- LiNbO3-type manganese metastannate: GW (G₀W₀@r2SCAN) calculated electronic band gap 2.00 eV
- EuRbPO<sub>4</sub> (space group Pnma): r²SCAN elastic constant C<sub>44</sub> 12.6 GPa, elastic constant C<sub>55</sub> 21.4 GPa, elastic constant C<sub>66</sub> 31.6 GPa
- Pm-3m SmRh(111) on Pnma ThSe2(001): r2SCAN+rVV10 (remark: this method failed a lab check: work of separation) work of separation W<sub>sep</sub> 1.85 J m⁻²
- SrCa2MnCl8 (space group P2/m): r2SCAN + spin-orbit coupling magnetocrystalline anisotropy K 0.0034 MJ/m³, E<sub>MAE</sub> 0.0068 meV per magnetic atom, magnetic polarization J (spin only) 0.18 T
- Y2IrSn4 (space group Amm2): r²SCAN G 26.0 GPa, Young's modulus 70.0 GPa, transverse contraction ratio 0.35, density 8.06 g cm⁻³, bulk modulus 76.2 GPa, universal anisotropy 0.42
- ScIn4N5 (space group Cm), Si substituting for In (site 4 of 4), 1 in 12: HSE06 calculated widest gap in the density of states around E<sub>F</sub> 1.438 eV, calculated electronic gap between occupied and empty levels 0.000 eV
- CsTl2In3F12 (space group R-3m): HSE06 calculated smallest valence-to-conduction band separation at the same k-point 5.29 eV, calculated E<sub>g</sub> (with SOC) 5.25 eV, calculated smallest direct gap including spin–orbit coupling (SOC) 5.25 eV
- Hg2Cr2O8·H2O (space group C2/c), holes: HSE06 + spin-orbit coupling peak thermoelectric power factor per relaxation time at room temperature 8.9 ×10¹⁰ W/(m K² s), peak thermoelectric power factor per relaxation time at 600 K 11 ×10¹⁰ W/(m K² s), peak thermoelectric power factor per relaxation time at 900 K 11 ×10¹⁰ W/(m K² s)